Calculated properties

HSE06+SOC gives electrons in MgZnSn2As4 (I-4) a Seebeck coefficient S at T = 300 K and doping concentration 1e+18 cm⁻³ of -167 μV K⁻¹, a Seebeck coefficient S at T = 300 K and doping concentration 1e+19 cm⁻³ of -52 μV K⁻¹ and a Seebeck coefficient S at T = 300 K and doping concentration 1e+20 cm⁻³ of -48 μV K⁻¹.
HSE06+SOC predicts that holes in Sr2Zr7O16 (R-3) has a Seebeck coefficient S at T = 300 K and doping concentration 1e+18 cm⁻³ of 652 μV K⁻¹, a Seebeck coefficient S at T = 300 K and doping concentration 1e+19 cm⁻³ of 454 μV K⁻¹, a Seebeck coefficient S at T = 300 K and doping concentration 1e+20 cm⁻³ of 257 μV K⁻¹ and a Seebeck coefficient S at T = 300 K and doping concentration 1e+21 cm⁻³ of 74 μV K⁻¹.
r2SCAN+SOC gives CB electrons in ZnN₂H₆Se₄ (P2₁) a Seebeck coefficient S at T = 300 K and doping concentration 1e+18 cm⁻³ of -542 μV K⁻¹, a Seebeck coefficient S at T = 300 K and doping concentration 1e+19 cm⁻³ of -345 μV K⁻¹, a Seebeck coefficient S at T = 300 K and doping concentration 1e+20 cm⁻³ of -156 μV K⁻¹ and a Seebeck coefficient S at T = 300 K and doping concentration 1e+21 cm⁻³ of -35 μV K⁻¹.
HSE06+SOC predicts that CB electrons in sillenite-type Bi₁₂GeO₂₀ has a Seebeck coefficient S at T = 300 K and doping concentration 1e+18 cm⁻³ of -539 μV K⁻¹, a Seebeck coefficient S at T = 300 K and doping concentration 1e+19 cm⁻³ of -342 μV K⁻¹, a Seebeck coefficient S at T = 300 K and doping concentration 1e+20 cm⁻³ of -158 μV K⁻¹ and a Seebeck coefficient S at T = 300 K and doping concentration 1e+21 cm⁻³ of -42 μV K⁻¹.
HSE06+SOC gives mobile holes (h⁺) in WBaN₃ (C2/m) a Seebeck coefficient S at T = 300 K and doping concentration 1e+18 cm⁻³ of 695 μV K⁻¹, a Seebeck coefficient S at T = 300 K and doping concentration 1e+19 cm⁻³ of 497 μV K⁻¹, a Seebeck coefficient S at T = 300 K and doping concentration 1e+20 cm⁻³ of 307 μV K⁻¹ and a Seebeck coefficient S at T = 300 K and doping concentration 1e+21 cm⁻³ of 150 μV K⁻¹.
HSE06 gives mobile holes (h⁺) in Ho₂O₂Se (P3̄m1) a Seebeck coefficient S at T = 300 K and doping concentration 1e+18 cm⁻³ of 573 μV K⁻¹, a Seebeck coefficient S at T = 300 K and doping concentration 1e+19 cm⁻³ of 375 μV K⁻¹, a Seebeck coefficient S at T = 300 K and doping concentration 1e+20 cm⁻³ of 187 μV K⁻¹ and a Seebeck coefficient S at T = 300 K and doping concentration 1e+21 cm⁻³ of 45 μV K⁻¹.
HSE06+SOC predicts that electrons in IrSb3 (Im-3) has a Seebeck coefficient S at T = 300 K and doping concentration 1e+18 cm⁻³ of -352 μV K⁻¹, a Seebeck coefficient S at T = 300 K and doping concentration 1e+19 cm⁻³ of -175 μV K⁻¹, a Seebeck coefficient S at T = 300 K and doping concentration 1e+20 cm⁻³ of -106 μV K⁻¹ and a Seebeck coefficient S at T = 300 K and doping concentration 1e+21 cm⁻³ of -83 μV K⁻¹.
r2SCAN+SOC predicts that holes in Bi3SbSe6 (P21/m) (remark: The undoped crystal's own electrons and holes change the coefficient by 10 μV/K or more up to 10¹⁸ per cm³ at 600 K and up to 10¹⁹ at 900 K, and the second set's often at heavier doping and lower temperature too. Those values, of which some even have their sign reversed, hang on the gap, and on giving electrons and holes the same relaxation time. r2SCAN usually makes a gap too narrow. HSE06 gives these bands a gap of 0.86 eV) has a Seebeck coefficient S at T = 300 K and doping concentration 1e+18 cm⁻³ of 582 μV K⁻¹, a Seebeck coefficient S at T = 300 K and doping concentration 1e+19 cm⁻³ of 385 μV K⁻¹, a Seebeck coefficient S at T = 300 K and doping concentration 1e+20 cm⁻³ of 199 μV K⁻¹ and a Seebeck coefficient S at T = 300 K and doping concentration 1e+21 cm⁻³ of 44 μV K⁻¹.
r2SCAN+SOC gives mobile holes (h⁺) in VNbO₅ (P4/nmm) a Seebeck coefficient S at T = 300 K and doping concentration 1e+18 cm⁻³ of 728 μV K⁻¹, a Seebeck coefficient S at T = 300 K and doping concentration 1e+19 cm⁻³ of 530 μV K⁻¹, a Seebeck coefficient S at T = 300 K and doping concentration 1e+20 cm⁻³ of 337 μV K⁻¹ and a Seebeck coefficient S at T = 300 K and doping concentration 1e+21 cm⁻³ of 158 μV K⁻¹.
r2SCAN+SOC gives mobile holes (h⁺) in HgCu₂SiSe₂S₂ (Fmm2) (remark: The undoped crystal's own electrons and holes change the coefficient by 10 μV/K or more up to 10¹⁸ per cm³ at 600 K and up to 10¹⁹ at 900 K, and the second set's often at heavier doping and lower temperature too. Those values, of which some even have their sign reversed, hang on the gap, and on giving electrons and holes the same relaxation time. r2SCAN usually makes a gap too narrow. HSE06 gives these bands a gap of 1.30 eV) a Seebeck coefficient S at T = 300 K and doping concentration 1e+18 cm⁻³ of 600 μV K⁻¹, a Seebeck coefficient S at T = 300 K and doping concentration 1e+19 cm⁻³ of 407 μV K⁻¹, a Seebeck coefficient S at T = 300 K and doping concentration 1e+20 cm⁻³ of 236 μV K⁻¹ and a Seebeck coefficient S at T = 300 K and doping concentration 1e+21 cm⁻³ of 108 μV K⁻¹.
HSE06+SOC gives holes in B2S2O9 (C2) a Seebeck coefficient S at T = 300 K and doping concentration 1e+18 cm⁻³ of 695 μV K⁻¹, a Seebeck coefficient S at T = 300 K and doping concentration 1e+19 cm⁻³ of 497 μV K⁻¹, a Seebeck coefficient S at T = 300 K and doping concentration 1e+20 cm⁻³ of 303 μV K⁻¹ and a Seebeck coefficient S at T = 300 K and doping concentration 1e+21 cm⁻³ of 134 μV K⁻¹.
r2SCAN+SOC predicts that holes in WMoS4 (Amm2) (remark: The undoped crystal's own electrons and holes change the coefficient by 10 μV/K or more up to 10¹⁸ per cm³ at 900 K, and the second set's often at heavier doping and lower temperature too. Those values hang on the gap, and on giving electrons and holes the same relaxation time. r2SCAN usually makes a gap too narrow. HSE06 gives these bands a gap of 1.49 eV) has a Seebeck coefficient S at T = 300 K and doping concentration 1e+18 cm⁻³ of 459 μV K⁻¹, a Seebeck coefficient S at T = 300 K and doping concentration 1e+19 cm⁻³ of 265 μV K⁻¹, a Seebeck coefficient S at T = 300 K and doping concentration 1e+20 cm⁻³ of 99 μV K⁻¹ and a Seebeck coefficient S at T = 300 K and doping concentration 1e+21 cm⁻³ of 26 μV K⁻¹.
r2SCAN+SOC gives mobile holes (h⁺) in wurtzite-stannite ZnAg₂SiS₄ a Seebeck coefficient S at T = 300 K and doping concentration 1e+18 cm⁻³ of 554 μV K⁻¹, a Seebeck coefficient S at T = 300 K and doping concentration 1e+19 cm⁻³ of 357 μV K⁻¹, a Seebeck coefficient S at T = 300 K and doping concentration 1e+20 cm⁻³ of 178 μV K⁻¹ and a Seebeck coefficient S at T = 300 K and doping concentration 1e+21 cm⁻³ of 64 μV K⁻¹.
r2SCAN+SOC predicts that holes in Sr4Ti5Si4O22 (C2/m) (remark: The holes are so heavy that they may hop rather than move in bands, which the calculation assumes) has a Seebeck coefficient S at T = 300 K and doping concentration 1e+18 cm⁻³ of 686 μV K⁻¹, a Seebeck coefficient S at T = 300 K and doping concentration 1e+19 cm⁻³ of 488 μV K⁻¹, a Seebeck coefficient S at T = 300 K and doping concentration 1e+20 cm⁻³ of 289 μV K⁻¹ and a Seebeck coefficient S at T = 300 K and doping concentration 1e+21 cm⁻³ of 84 μV K⁻¹.
r2SCAN+SOC predicts that CB electrons in NaAuI₄O₁₂ (P1) has a Seebeck coefficient S at T = 300 K and doping concentration 1e+18 cm⁻³ of -723 μV K⁻¹, a Seebeck coefficient S at T = 300 K and doping concentration 1e+19 cm⁻³ of -524 μV K⁻¹, a Seebeck coefficient S at T = 300 K and doping concentration 1e+20 cm⁻³ of -327 μV K⁻¹ and a Seebeck coefficient S at T = 300 K and doping concentration 1e+21 cm⁻³ of -131 μV K⁻¹.
r2SCAN+SOC predicts that holes in Ba3Sr2CaTe6 (C2/m) has a Seebeck coefficient S at T = 300 K and doping concentration 1e+18 cm⁻³ of 464 μV K⁻¹, a Seebeck coefficient S at T = 300 K and doping concentration 1e+19 cm⁻³ of 272 μV K⁻¹, a Seebeck coefficient S at T = 300 K and doping concentration 1e+20 cm⁻³ of 110 μV K⁻¹ and a Seebeck coefficient S at T = 300 K and doping concentration 1e+21 cm⁻³ of 27 μV K⁻¹.
HSE06+SOC predicts that mobile holes (h⁺) in SnSrS₃ (Pnma) has a Seebeck coefficient S at T = 300 K and doping concentration 1e+18 cm⁻³ of 613 μV K⁻¹, a Seebeck coefficient S at T = 300 K and doping concentration 1e+19 cm⁻³ of 415 μV K⁻¹, a Seebeck coefficient S at T = 300 K and doping concentration 1e+20 cm⁻³ of 218 μV K⁻¹ and a Seebeck coefficient S at T = 300 K and doping concentration 1e+21 cm⁻³ of 52 μV K⁻¹.
r2SCAN+SOC predicts that holes in BaSrMgSb2 (Cmc21) (remark: The undoped crystal's own electrons and holes change the coefficient by 10 μV/K or more up to 10¹⁸ per cm³ at 900 K, and the second set's often at heavier doping and lower temperature too. Those values hang on the gap, and on giving electrons and holes the same relaxation time. r2SCAN usually makes a gap too narrow. HSE06 gives these bands a gap of 0.86 eV) has a Seebeck coefficient S at T = 300 K and doping concentration 1e+18 cm⁻³ of 389 μV K⁻¹, a Seebeck coefficient S at T = 300 K and doping concentration 1e+19 cm⁻³ of 201 μV K⁻¹, a Seebeck coefficient S at T = 300 K and doping concentration 1e+20 cm⁻³ of 86 μV K⁻¹ and a Seebeck coefficient S at T = 300 K and doping concentration 1e+21 cm⁻³ of 25 μV K⁻¹.
r2SCAN+SOC gives mobile holes (h⁺) in V₂Ta₂SrO₁₁ (Cm) a Seebeck coefficient S at T = 300 K and doping concentration 1e+18 cm⁻³ of 668 μV K⁻¹, a Seebeck coefficient S at T = 300 K and doping concentration 1e+19 cm⁻³ of 470 μV K⁻¹, a Seebeck coefficient S at T = 300 K and doping concentration 1e+20 cm⁻³ of 276 μV K⁻¹ and a Seebeck coefficient S at T = 300 K and doping concentration 1e+21 cm⁻³ of 115 μV K⁻¹.
HSE06+SOC gives mobile holes (h⁺) in ZnSiAsP (Cc) a Seebeck coefficient S at T = 300 K and doping concentration 1e+18 cm⁻³ of 395 μV K⁻¹, a Seebeck coefficient S at T = 300 K and doping concentration 1e+19 cm⁻³ of 220 μV K⁻¹, a Seebeck coefficient S at T = 300 K and doping concentration 1e+20 cm⁻³ of 115 μV K⁻¹ and a Seebeck coefficient S at T = 300 K and doping concentration 1e+21 cm⁻³ of 50 μV K⁻¹.
r2SCAN+SOC gives CB electrons in dodecacalcium hepta-aluminate (I4̄) a Seebeck coefficient S at T = 300 K and doping concentration 1e+18 cm⁻³ of -413 μV K⁻¹, a Seebeck coefficient S at T = 300 K and doping concentration 1e+19 cm⁻³ of -222 μV K⁻¹ and a Seebeck coefficient S at T = 300 K and doping concentration 1e+20 cm⁻³ of -73 μV K⁻¹.
HSE06+SOC gives mobile holes (h⁺) in PdRb₃F₅ (P4/mbm) (remark: The holes are so heavy that they may hop rather than move in bands, which the calculation assumes) a Seebeck coefficient S at T = 300 K and doping concentration 1e+18 cm⁻³ of 807 μV K⁻¹, a Seebeck coefficient S at T = 300 K and doping concentration 1e+19 cm⁻³ of 609 μV K⁻¹, a Seebeck coefficient S at T = 300 K and doping concentration 1e+20 cm⁻³ of 410 μV K⁻¹ and a Seebeck coefficient S at T = 300 K and doping concentration 1e+21 cm⁻³ of 209 μV K⁻¹.
r2SCAN+SOC predicts that mobile holes (h⁺) in V₄Bi₆SrO₂₀ (P1̄) has a Seebeck coefficient S at T = 300 K and doping concentration 1e+18 cm⁻³ of 687 μV K⁻¹, a Seebeck coefficient S at T = 300 K and doping concentration 1e+19 cm⁻³ of 488 μV K⁻¹, a Seebeck coefficient S at T = 300 K and doping concentration 1e+20 cm⁻³ of 290 μV K⁻¹ and a Seebeck coefficient S at T = 300 K and doping concentration 1e+21 cm⁻³ of 86 μV K⁻¹.
HSE06+SOC predicts that CB electrons in O3-RhNaO₂ has a Seebeck coefficient S at T = 300 K and doping concentration 1e+18 cm⁻³ of -633 μV K⁻¹, a Seebeck coefficient S at T = 300 K and doping concentration 1e+19 cm⁻³ of -436 μV K⁻¹, a Seebeck coefficient S at T = 300 K and doping concentration 1e+20 cm⁻³ of -243 μV K⁻¹ and a Seebeck coefficient S at T = 300 K and doping concentration 1e+21 cm⁻³ of -87 μV K⁻¹.
r2SCAN+SOC predicts that mobile holes (h⁺) in Ir₂SrGe₂ (I4/mmm) (remark: The undoped crystal's own electrons and holes change the coefficient by 10 μV/K or more up to 10²¹ per cm³ at 300 K, up to 10²¹ at 600 K and up to 10²¹ at 900 K, and the second set's often at heavier doping and lower temperature too. Those values, of which some even have their sign reversed, hang on the overlap, and on giving electrons and holes the same relaxation time. HSE06 gives these bands no gap) has a Seebeck coefficient S at T = 300 K and doping concentration 1e+18 cm⁻³ of 0 μV K⁻¹, a Seebeck coefficient S at T = 300 K and doping concentration 1e+19 cm⁻³ of 0 μV K⁻¹, a Seebeck coefficient S at T = 300 K and doping concentration 1e+20 cm⁻³ of 0 μV K⁻¹ and a Seebeck coefficient S at T = 300 K and doping concentration 1e+21 cm⁻³ of -1 μV K⁻¹.
HSE06 predicts that CB electrons in NdCsO₂ (P6₃/mmc) has a Seebeck coefficient S at T = 300 K and doping concentration 1e+18 cm⁻³ of -515 μV K⁻¹, a Seebeck coefficient S at T = 300 K and doping concentration 1e+19 cm⁻³ of -319 μV K⁻¹, a Seebeck coefficient S at T = 300 K and doping concentration 1e+20 cm⁻³ of -141 μV K⁻¹ and a Seebeck coefficient S at T = 300 K and doping concentration 1e+21 cm⁻³ of -34 μV K⁻¹.
HSE06+SOC gives mobile holes (h⁺) in MgNa₂GeO₄ (Pc) (remark: The holes are so heavy that they may hop rather than move in bands, which the calculation assumes) a Seebeck coefficient S at T = 300 K and doping concentration 1e+18 cm⁻³ of 770 μV K⁻¹, a Seebeck coefficient S at T = 300 K and doping concentration 1e+19 cm⁻³ of 572 μV K⁻¹, a Seebeck coefficient S at T = 300 K and doping concentration 1e+20 cm⁻³ of 375 μV K⁻¹ and a Seebeck coefficient S at T = 300 K and doping concentration 1e+21 cm⁻³ of 188 μV K⁻¹.
r2SCAN+SOC gives holes in AlSiSe (R-3m) a Seebeck coefficient S at T = 300 K and doping concentration 1e+18 cm⁻³ of 477 μV K⁻¹, a Seebeck coefficient S at T = 300 K and doping concentration 1e+19 cm⁻³ of 282 μV K⁻¹, a Seebeck coefficient S at T = 300 K and doping concentration 1e+20 cm⁻³ of 108 μV K⁻¹ and a Seebeck coefficient S at T = 300 K and doping concentration 1e+21 cm⁻³ of 38 μV K⁻¹.
HSE06+SOC predicts that mobile holes (h⁺) in MgSiAsP (Cc) has a Seebeck coefficient S at T = 300 K and doping concentration 1e+18 cm⁻³ of 393 μV K⁻¹, a Seebeck coefficient S at T = 300 K and doping concentration 1e+19 cm⁻³ of 214 μV K⁻¹, a Seebeck coefficient S at T = 300 K and doping concentration 1e+20 cm⁻³ of 125 μV K⁻¹ and a Seebeck coefficient S at T = 300 K and doping concentration 1e+21 cm⁻³ of 86 μV K⁻¹.
HSE06+SOC gives electrons in AlAsO4 (I-4) a Seebeck coefficient S at T = 300 K and doping concentration 1e+18 cm⁻³ of -413 μV K⁻¹, a Seebeck coefficient S at T = 300 K and doping concentration 1e+19 cm⁻³ of -222 μV K⁻¹ and a Seebeck coefficient S at T = 300 K and doping concentration 1e+20 cm⁻³ of -73 μV K⁻¹.
HSE06+SOC gives mobile holes (h⁺) in WSr₂N₃ (P1̄) a Seebeck coefficient S at T = 300 K and doping concentration 1e+18 cm⁻³ of 716 μV K⁻¹, a Seebeck coefficient S at T = 300 K and doping concentration 1e+19 cm⁻³ of 517 μV K⁻¹, a Seebeck coefficient S at T = 300 K and doping concentration 1e+20 cm⁻³ of 320 μV K⁻¹ and a Seebeck coefficient S at T = 300 K and doping concentration 1e+21 cm⁻³ of 129 μV K⁻¹.
HSE06+SOC predicts that mobile holes (h⁺) in ordered Hf₀.₂₅Ti₀.₇₅O₂ (P1̄) has a Seebeck coefficient S at T = 300 K and doping concentration 1e+18 cm⁻³ of 642 μV K⁻¹, a Seebeck coefficient S at T = 300 K and doping concentration 1e+19 cm⁻³ of 446 μV K⁻¹, a Seebeck coefficient S at T = 300 K and doping concentration 1e+20 cm⁻³ of 261 μV K⁻¹ and a Seebeck coefficient S at T = 300 K and doping concentration 1e+21 cm⁻³ of 114 μV K⁻¹.